Within r2SCAN, nickel monoaluminide (NiAl) in No. 59 (remark: without LO-TO splitting) is found to have a highest phonon wavenumber at q = 0 (without LO–TO splitting) of 369 cm⁻¹.
β-boric oxide was studied in r2SCAN, where its c_v at 298 K equals 0.797 J/(g K).
Within r2SCAN, NNi4P8 in No. 1 (non-spin-polarized) is found to have a cell volume per atom of 13.4 Å³/atom.
Within r2SCAN, Ta5Mn4Pd in P4/mmm is found to have a V_zz(Pd) of -7.04 ×10²¹ V/m², an electric field gradient asymmetry η at the palladium nucleus of 0.00, an unsigned quadrupole coupling constant (QCC) of Pd of 112 MHz and a highest-frequency Pd NQR line of 33.7 MHz.
Within r2SCAN+rVV10, C8H16N2O3 in No. 2 is found to have a formation energy relative to the convex hull of 88 meV/atom, an atomisation energy per atom of 4.43 eV per atom and a mass per unit volume of 1.37 g/cc.
Within r2SCAN, the (101) theta-CuGa2 surface (top layer Ga, then Cu) is found to have a directionally averaged tensile surface stress of 0.2 N/m.
Al on the Si site complexed with N on the O site in zircon-type hafnium orthosilicate was studied in r2SCAN (remark: Al_Si–N_O(+6) has rearranged away from the named sites; Al_Si–N_O(+6) may not be converged; Al_Si–N_O(+4) has rearranged away from the named sites), where its trap level E_t − E_v (6+/4+) equals -0.48 eV.
Within HSE06+SOC, conduction electrons in O6SrWZr in No. 163 (remark: The electrons are so heavy that they may hop rather than move in bands, which the calculation assumes) is found to have a thermopower at 300 K for a doping level of 1e+18 cm⁻³ of -688 μV K⁻¹, a thermopower at 300 K for a doping level of 1e+19 cm⁻³ of -490 μV K⁻¹, a thermopower at 300 K for a doping level of 1e+20 cm⁻³ of -299 μV K⁻¹ and a thermopower at 300 K for a doping level of 1e+21 cm⁻³ of -134 μV K⁻¹.
Br3ClSc2 in No. 12 was studied in r2SCAN+rVV10 shifted to the HSE06 gap, where its n_∞ equals 2.85, its ε_∞ equals 8.11, its index of refraction n for 589 nm light equals 2.35, its static electronic birefringence equals 1.498, its double refraction for 589 nm light equals 1.046 and its direct absorption edge (α = 1 μm⁻¹) equals 0.96 eV.
Within r2SCAN with HSE06's shift, a-Si0.27B0.18C0.3N0.25 (density 2.286 g/cm³) (remark: a learned potential made the glass; this method failed a lab check: refractive index) is found to have a real part of the refractive index at 633 nm of 2.509.
Within r2SCAN+rVV10, a-Ti0.8Zr0.2O2 (remark: a learned potential made the glass; this method failed its lab check; its conductivities tend to be low) is found to have an Allen–Feldman κ at 600 K of 1.38 W/mK.
Within r2SCAN shifted to the HSE06 gap, As2CoRhZr2 in No. 6 is found to have a n_∞ of 3.92, an ε_∞ of 15.4, an index of refraction n for 589 nm light of 4.96, a static electronic birefringence of 0.019, a double refraction for 589 nm light of 0.069 and a direct absorption edge (α = 1 μm⁻¹) of 2.02 eV.
Within r2SCAN, B2Co2Y in No. 2 is found to have a mean Y Bader volume of 14.1 Å^3, a mean Co Bader volume of 12.6 Å^3 and a mean B Bader volume of 10.1 Å^3.
Within r2SCAN+rVV10, a chemically disordered alloy of GexZn1−xSe (x = 0.875) in No. 62 is found to have an energy of mixing of 30.5 meV/atom, an interaction parameter Ω of 0.557 eV per shared site, a mass per unit volume of 5.18 g/cc and a volume expansion relative to Vegard's rule of 1.1 %.
Within r2SCAN, In7Pt2Sc in No. 139 is found to have a cell volume per atom of 22.1 Å³/atom.
AcBiO4 in No. 88 was studied in r2SCAN shifted to the HSE06 gap, where its theoretical absorption onset energy minus bandgap equals 0.04 eV, its direct absorption edge (α = 10 μm⁻¹) equals 3.21 eV, its direct-transition absorption coefficient α(589 nm) equals 0.00 per μm and its ideal PCE at 0.5 μm absorber thickness (direct transitions only) equals 8.6 %.
Within r2SCAN, MgMn2Pt3 in No. 123 is found to have a DOS at the Fermi level of 0.22 per eV per atom.
La2Pt6Si in No. 164 was studied in r2SCAN, where its interband imaginary permittivity ε″ at 0.5 eV equals 58, its interband imaginary permittivity ε″ at 0.75 eV equals 40, its interband imaginary permittivity ε″ at 1 eV equals 23, its interband imaginary permittivity ε″ at 1.25 eV equals 19, its interband imaginary permittivity ε″ at 1.5 eV equals 22 and its interband imaginary permittivity ε″ at 2 eV equals 24.
CaLa2Al in P4/mmm was studied in r2SCAN, where its reflectance dip wavelength equals 470 nm and its reflectance at the local minimum of the reflection spectrum equals 49 %.
Within r2SCAN+rVV10 shifted to the HSE06 gap, Br6CaMgRb2 in No. 225 is found to have a direct absorption edge (α = 10 μm⁻¹) of 6.29 eV, a direct-transition absorption coefficient α(589 nm) of 0.00 per μm and an ideal PCE at 0.5 μm absorber thickness (direct transitions only) of 0.0 %.
AgAu2RbSe2 in No. 12 was studied in r2SCAN+D3(BJ)-ATM, where its cell volume per atom equals 28.7 Å³/atom.
MgCdSnO4 in Imma was studied in r2SCAN, where its number of electrons in occupied 2p states per O atom equals 5.2 and its oxygen 2p band centre (filled states only, valence band top at zero) equals -1.86 eV.
Within r2SCAN, Ca6Ni2Cu in Immm is found to have an average interband dielectric loss factor ε″ over the 800–2500 nm band of 35.
Within r2SCAN, the (001) PbCl2-type calcium difluoride surface is found to have a surface energy of 0.66 J/m². Experimentally, CaF2 (Fm-3m) has a surface energy of 0.45 J/m² (experimental).